r²SCAN gives the Zr-Ga-Al compound Zr$_{2}$Ga$_{2}$Al (No. 12) a 400–700 nm absorption cross section per volume of a sphere in water in the small-particle limit of 13 μm²/μm³ and a 700–1350 nm absorption cross section per volume of a sphere in water in the small-particle limit of 5.1 μm²/μm³.
r²SCAN predicts that La$_{2}$Pd$_{21}$Si$_{6}$ (lanthanum palladium silicide) (No. 225) has a 400–700 nm absorption cross section per volume of a sphere in water in the small-particle limit of 17 μm²/μm³ and a 700–1350 nm absorption cross section per volume of a sphere in water in the small-particle limit of 4.7 μm²/μm³.
r²SCAN gives YScZn2Sn2 (P63/mmc) a 400–700 nm absorption cross section per volume of a sphere in water in the small-particle limit of 13 μm²/μm³ and a 700–1350 nm absorption cross section per volume of a sphere in water in the small-particle limit of 3.2 μm²/μm³.
r²SCAN predicts that the Ce-Ni-Zn compound Ce$_{2}$Ni$_{5}$Zn$_{2}$ (No. 166) has a 400–700 nm absorption cross section per volume of a sphere in water in the small-particle limit of 14 μm²/μm³ and a 700–1350 nm absorption cross section per volume of a sphere in water in the small-particle limit of 3.7 μm²/μm³.
r²SCAN predicts that the Nb-Ir-Ga compound NbIrGa (No. 189) has a 400–700 nm absorption cross section per volume of a sphere in water in the small-particle limit of 8.5 μm²/μm³ and a 700–1350 nm absorption cross section per volume of a sphere in water in the small-particle limit of 2.8 μm²/μm³.
r²SCAN gives Sr$_{2}$NiGe$_{3}$ (strontium nickel germanide) (No. 25) a 400–700 nm absorption cross section per volume of a sphere in water in the small-particle limit of 15 μm²/μm³ and a 700–1350 nm absorption cross section per volume of a sphere in water in the small-particle limit of 5.3 μm²/μm³.
r²SCAN predicts that the Mg-Nb-Ru compound MgNbRu$_{2}$ (No. 225) has a 400–700 nm absorption cross section per volume of a sphere in water in the small-particle limit of 7.1 μm²/μm³ and a 700–1350 nm absorption cross section per volume of a sphere in water in the small-particle limit of 5.0 μm²/μm³.
r²SCAN predicts that the Mg-Rh-Cu compound Mg$_{6}$Rh$_{2}$Cu (No. 164) has a 400–700 nm absorption cross section per volume of a sphere in water in the small-particle limit of 21 μm²/μm³ and a 700–1350 nm absorption cross section per volume of a sphere in water in the small-particle limit of 6.2 μm²/μm³.
r²SCAN gives the Hf-Ta-Ga compound HfTaGa (No. 46) a 400–700 nm absorption cross section per volume of a sphere in water in the small-particle limit of 14 μm²/μm³ and a 700–1350 nm absorption cross section per volume of a sphere in water in the small-particle limit of 4.8 μm²/μm³.
r²SCAN predicts that the Ag-Au-Ga compound Ag$_{4}$AuGa$_{4}$ (No. 139) has a 400–700 nm absorption cross section per volume of a sphere in water in the small-particle limit of 8.9 μm²/μm³ and a 700–1350 nm absorption cross section per volume of a sphere in water in the small-particle limit of 2.0 μm²/μm³.
r²SCAN predicts that the La-Pd-Zn compound La$_{6}$PdZn$_{5}$ (No. 65) has a 400–700 nm absorption cross section per volume of a sphere in water in the small-particle limit of 21 μm²/μm³ and a 700–1350 nm absorption cross section per volume of a sphere in water in the small-particle limit of 5.5 μm²/μm³.
r²SCAN gives SrMg4Ga4 (P42/nmc) a 400–700 nm absorption cross section per volume of a sphere in water in the small-particle limit of 11 μm²/μm³ and a 700–1350 nm absorption cross section per volume of a sphere in water in the small-particle limit of 3.3 μm²/μm³.
r²SCAN predicts that ZnTi$_{5}$N$_{6}$ (zinc titanium nitride) (No. 12) has a 400–700 nm absorption cross section per volume of a sphere in water in the small-particle limit of 27 μm²/μm³ and a 700–1350 nm absorption cross section per volume of a sphere in water in the small-particle limit of 7.3 μm²/μm³.
r²SCAN+rVV10 predicts that BaNiSi (barium nickel silicide) (No. 129) has a 400–700 nm absorption cross section per volume of a sphere in water in the small-particle limit of 31 μm²/μm³ and a 700–1350 nm absorption cross section per volume of a sphere in water in the small-particle limit of 9.5 μm²/μm³.
r²SCAN gives the Sc-Rh-Pt compound Sc$_{6}$Rh$_{5}$Pt (No. 65) a 400–700 nm absorption cross section per volume of a sphere in water in the small-particle limit of 24 μm²/μm³ and a 700–1350 nm absorption cross section per volume of a sphere in water in the small-particle limit of 6.1 μm²/μm³.
r²SCAN gives BaGe (barium germanide) (No. 63) a 400–700 nm absorption cross section per volume of a sphere in water in the small-particle limit of 11 μm²/μm³ and a 700–1350 nm absorption cross section per volume of a sphere in water in the small-particle limit of 5.0 μm²/μm³.